r²SCAN predicts that orthorhombic Pd6Ce3Sb5 (Pmmn, no. 59) has a unit-cell volume (28 atoms) of 615.4 Å³. r²SCAN predicts that Fe2PdSn (P3m1) has a conventional cell volume of 316.8 Å³ and a number of formula units Z of 5. PET-OMat-S (machine-learned potential) gives orthorhombic SnPbSeTe (Pmm2, no. 25) a unit-cell volume (Z = 2) of 254.9 Å³. GGA-PBEsol predicts that monoclinic NbTiSi4 (P21/m, no. 11) has a unit-cell volume (Z = 2) of 172.1 Å³ and a volume per atom of 14.34 Å³. HISS gives Ag2InGaTe4 (I-42m) a unit cell volume of 511.8 Å³ and a number of atoms in the cell of 16. r²SCAN gives Ca2Cu4GeAs3 (P-4m2) a unit-cell volume (10 atoms) of 174.2 Å³. r2SCAN+rVV10 gives trigonal Mg2SrRb3Cl9 (P-3m1, no. 164) a volume of the conventional unit cell (15 atoms) of 414.9 Å³ and a volume per atom of 27.66 Å³. r2SCAN+rVV10 predicts that Tl2Cu3(AsF6)F6 (R-3m) has a volume of the unit cell (hexagonal axes, 54 atoms) of 837.0 Å³. MACE-MPA-0 (machine-learned potential) gives rhombohedral Co3Pd (R-3m, no. 166) a volume of the unit cell (hexagonal axes, Z = 3) of 146.6 Å³. SevenNet-0 (machine-learned potential) gives cubic HgLiRbKF6 (F-43m, no. 216) a unit cell volume (40 atoms) of 631.4 Å³. MACE-MPA-0 (machine-learned potential) gives rhombohedral SnZn2GeO6 (R3, no. 146) a unit-cell volume (hexagonal axes, 30 atoms) of 324.4 Å³. r2SCAN+U predicts that ramsdellite MnO2 has a unit-cell volume (Z = 4) of 119.6 Å³. r²SCAN gives monoclinic Cd5Mg2STe6 (Cm, no. 8) a unit cell volume of 927.9 Å³ and a number of formula units Z of 2. r2SCAN+rVV10 gives MnHfTe4 (P2/m) a unit cell volume (6 atoms) of 173.5 Å³. r²SCAN gives monoclinic AgLu3O6 (P2/m, no. 10) a unit cell volume (10 atoms) of 128.5 Å³ and a volume per atom of 12.85 Å³. r²SCAN predicts that tetragonal Al2PdHf2 (P4/mbm, no. 127) has a conventional cell volume (Z = 2) of 179.0 Å³. r²SCAN gives orthorhombic Ag2Cs4F13 (Cmmm, no. 65) a unit cell volume (38 atoms) of 749.7 Å³. r2SCAN+U gives trigonal PtNiBa2O6 (P-3m1, no. 164) a volume of the unit cell (Z = 1) of 143.0 Å³. rev-vdW-DF2 gives rhombohedral NbTi4N5 (R-3m, no. 166) a conventional cell volume (hexagonal axes, 30 atoms) of 293.4 Å³. r2SCAN+rVV10 predicts that tetragonal Zn4Ni2Y (I4/mmm, no. 139) has a volume of the conventional unit cell of 200.0 Å³ and a number of atoms in the cell of 14. r2SCAN+U predicts that monoclinic Ni5Ba4Si4O20 (C2/m, no. 12) has a unit cell volume (Z = 2) of 892.3 Å³. PET-OMAD-S (machine-learned potential) predicts that Cu4Ge (P4/nbm) (remark: doubtful: it relaxed to a cell whose proportions differ from the given one's by over 8%) has a unit-cell volume of 132.1 Å³, a number of formula units Z of 2 and a volume per atom of 13.21 Å³. r²SCAN gives hexagonal InPdSm (P-62m, no. 189) a unit-cell volume of 202.7 Å³ and a number of formula units Z of 3. RPBE gives CaGeO3 perovskite (Pnma) a unit cell volume of 222.2 Å³ and a number of atoms in the cell of 20. PET-MAD-S 1.6 (machine-learned potential) gives monoclinic Sn2Ge2STe3 (Cm, no. 8) a volume of the unit cell of 457.7 Å³, a number of formula units Z of 2 and a volume per atom of 28.61 Å³. r²SCAN predicts that Y3ScIr4 (P4/mmm) has a volume of the unit cell (8 atoms) of 152.4 Å³. r²SCAN gives monoclinic RuSr2O5 (C2, no. 5) a unit cell volume of 421.4 Å³ and a number of formula units Z of 4. r²SCAN predicts that rhombohedral LuCsTe3O8 (R-3, no. 148) has a volume of the unit cell (hexagonal axes) of 1339 Å³ and a number of formula units Z of 6. r2SCAN+D3(BJ) gives trigonal NbMoSe2Te2 (P3m1, no. 156) a unit cell volume of 141.6 Å³ and a number of atoms in the cell of 6. PET-MAD-S 1.6 (machine-learned potential) predicts that cubic Rb2SeI6 (Fm-3m, no. 225) has a unit cell volume (36 atoms) of 1505 Å³. PET-MAD-S 1.6 (machine-learned potential) predicts that ScMoC2 (P63/mmc) has a cell volume V (Z = 2) of 88.51 Å³ and a volume per atom of 11.06 Å³. rev-vdW-DF2 gives rhombohedral SnGe4STe4 (R3m, no. 160) a volume of the conventional unit cell (hexagonal axes) of 813.6 Å³ and a number of formula units Z of 3.